PET-MAD-S 1.6 (machine-learned potential) predicts that C16 Al2Cu has a unit cell volume of 173.8 Å³, a number of formula units Z of 4 and a volume per atom of 14.49 Å³.

r2SCAN predicts that orthorhombic FO2Ta (space group Pmma) has a unit cell volume (Z = 2) of 119.7 Å³.

LDA predicts that cubic intermetallic VCo3 (space group Pm-3m) has a unit cell volume (4 atoms) of 40.64 Å³ and a volume per atom of 10.16 Å³.

PET-MAD-S 1.6 (machine-learned potential) gives tetragonal intermetallic MgCuAl (space group I4mm) a unit cell volume (6 atoms) of 93.70 Å³.